[PBEsol] AgScO2 (P6_3/mmc), (0001) biaxial strain, ε = -1%: min. optical phonon freq. at Γ (imag. as negative) = 37.75 cm^-1, mean phonon thermal conductivity κph at a temperature of 300 K = 22.68 W m⁻¹ K⁻¹, κL (⊥ c, 300 K) = 18.82 W m⁻¹ K⁻¹, lattice contribution to the c-axis thermal conductivity at 300 K = 30.41 W m⁻¹ K⁻¹, lattice thermal conductivity (κxx + κyy + κzz)/3 at 300 K with one isotope per element = 22.77 W m⁻¹ K⁻¹
[BEEF-vdW] 1T-MnSe2 (P-3m1) (remark: doubtful: it relaxed to a cell whose proportions differ from the given one's by over 8%): magnetization M = 0.98 μB per atom; vs measured: MnSe2 (P-3m1): saturation moment per atom = 1.3 μB (monolayer, film, approximate, MBE-grown on GaSe-seeded GaAs)